First-principles data

compound & space group & method & result \\
\hline
Ta3VCo2 & Fmm2 & DFT-PBEsol & conventional cell volume 345.7 Å³; number of atoms in the cell 24 \\
Sn6GeSi9 & R3m, no. 160 & PET-MAD-S 1.6 (machine-learned potential) & unit cell volume (hexagonal axes) 1226 Å³; number of atoms in the cell 48 \\
PtSe & R-3m, no. 166 & r²SCAN+rVV10 & cell volume V (hexagonal axes) 235.8 Å³; number of formula units Z 6; volume per atom 19.65 Å³ \\
Zn5S4Te & P3m1, no. 156 & Stillinger-Weber (force field) & unit cell volume (20 atoms) 435.6 Å³; volume per atom 21.78 Å³ \\
SnHfSr2O6 & P4/mmm, no. 123 & SevenNet-l3i5 (machine-learned potential) & volume of the unit cell 140.5 Å³; number of atoms in the cell 10 \\
CuY3O6 & P-1, no. 2 & N12 & volume of the unit cell 126.1 Å³; number of atoms in the cell 10; volume per atom 12.61 Å³ \\
titanium dioxide (TiO2) & C2, no. 5 & DFT (LDA) & cell volume V (24 atoms) 581.8 Å³ \\
potassium yttrium tetrafluoride (KYF4) & P4/mmm, no. 123 & DFT-r2SCAN & unit cell volume (Z = 1) 90.79 Å³; volume per atom 15.13 Å³ \\
Bi2Y3LaAsTe & C2/m, no. 12 & DFT-r2SCAN & volume of the conventional unit cell 977.7 Å³; number of atoms in the cell 32 \\
In2CdGeSb3As & Cm, no. 8 & DFT-HSE06 & unit cell volume 503.5 Å³; number of atoms in the cell 16 \\
In4P2AsSb & I-4, no. 82 & SevenNet-0 (machine-learned potential) & unit-cell volume 471.8 Å³; number of formula units Z 2 \\
Al2Ni & I4/mmm, no. 139 & DFT-r2SCAN & conventional cell volume 178.7 Å³; number of formula units Z 4; volume per atom 14.89 Å³ \\
B2 ZnSc & Pm-3m, no. 221 & CHGNet 0.3.0 (machine-learned potential) & cell volume (Z = 1) 37.45 Å³ \\
RuCo2ScB & P4/mmm, no. 123 & DFT-r2SCAN & unit cell volume 61.55 Å³; number of formula units Z 1 \\
Ni3Mo & P4/mmm, no. 123 & OFR2 & cell volume 46.46 Å³; number of formula units Z 1 \\
ruthenium (Ru) & - & r²SCAN0 & unit cell volume 26.10 Å³; number of atoms in the cell 2; volume per atom 13.05 Å³ \\